At the r²SCAN+rVV10 level, amorphous Si0.68Al0.32O1.84 (remark: a learned potential made the glass) shows a harmonic heat capacity (100 K) of 0.265 J/(g K), a harmonic heat capacity (150 K) of 0.420 J/(g K), a harmonic heat capacity (200 K) of 0.551 J/(g K), a harmonic heat capacity (250 K) of 0.661 J/(g K), a harmonic heat capacity (300 K) of 0.752 J/(g K) and a harmonic heat capacity (400 K) of 0.890 J/(g K).
According to r2SCAN meta-GGA, amorphous B34Co57P9 (remark: a learned potential made the glass) has a harmonic heat capacity (100 K) of 0.209 J/(g K), a harmonic heat capacity (150 K) of 0.322 J/(g K), a harmonic heat capacity (200 K) of 0.402 J/(g K), a harmonic heat capacity (250 K) of 0.457 J/(g K), a harmonic heat capacity (300 K) of 0.495 J/(g K) and a harmonic heat capacity (400 K) of 0.542 J/(g K).